DFT results

Task: estimate the HSE06+D3(BJ) result for C<sub>8</sub>H<sub>8</sub>BrNO<sub>2</sub> (space group P2<sub>1</sub>) (+2.25% shear strain between [100] and [010]).
Answer: electron effective mass 4.05 m₀

Q: What does r²SCAN+rVV10 give for CsAu<sub>2</sub>PSe<sub>4</sub> (space group I222)?
A: The electron effective mass is 0.88 m₀.

Task: estimate the r²SCAN+D3(BJ)-ATM result for ZnCdHfO<sub>4</sub> (space group Amm2).
Answer: electron effective mass 0.30 m₀

Task: estimate the DFT (r2SCAN) result for GaPaSnO<sub>6</sub> (space group P-31c).
Answer: electron effective mass 34.00 m₀

Q: What does PBEsol+D3 give for MgGaAlSe<sub>2</sub>STe (space group P1)?
A: The electron effective mass is 0.23 m₀.

Task: estimate the DFT (r2SCAN) result for Ba<sub>5</sub>Ta<sub>2</sub>O<sub>9</sub>Cl<sub>2</sub> (space group P6<sub>3</sub>/mmc).
Answer: electron effective mass 0.75 m₀

Q: What does DFT (r2SCAN) give for zincite (zinc oxide)?
A: The electron effective mass is 0.19 m₀.
In the lab, ZnO (P63mc) shows an electron mass of 0.28 m_e (hexagonal (C6v), single crystal).

Q: What does HLE17 give for As2S2Se (space group R3m) (+0.5% biaxial strain in the (0001) plane)?
A: The electron effective mass is 0.22 m₀.

Q: What does DFT (PBEsol) give for La<sub>3</sub>Au<sub>3</sub>SbP<sub>2</sub>H<sub>3</sub> (space group R3) (remark: doubtful: the gap is so narrow that the bands may be inverted)?
A: The electron effective mass is 0.13 m₀.

Q: What does AM05 give for ilmenite-type MgGeO3 (space group R-3)?
A: The electron effective mass is 0.33 m₀.

Task: estimate the r²SCAN-L result for BeCd3TeSe3 (space group R3m).
Answer: electron effective mass 0.13 m₀

Q: What does hybrid DFT (HSE06) give for K<sub>2</sub>AlRhSeS<sub>3</sub> (space group Cm) (2 + 2 superlattice)?
A: The electron effective mass is 1.10 m₀.

Task: estimate the r²SCAN+rVV10 result for C<sub>3</sub>H<sub>5</sub>F<sub>6</sub>FeN<sub>4</sub>O<sub>3</sub>P (space group P-1).
Answer: electron effective mass 13.00 m₀

Q: What does DFT (r2SCAN) give for AgPdRhF6 (space group P42nm)?
A: The electron effective mass is 6.30 m₀.

Q: What does DFT (r2SCAN) give for RbNa<sub>2</sub>AgO<sub>2</sub> (space group Pnnm)?
A: The electron effective mass is 0.88 m₀.

Task: estimate the r²SCAN+rVV10 result for Rb<sub>2</sub>Ni<sub>3</sub>Se<sub>4</sub> (space group Fmmm).
Answer: electron effective mass 1.10 m₀